monoclinic Sr3Al2As4 (C2/m)
functional: PBEsol
average distance from the Al site to its 4 nearest neighbors: 2.532 Å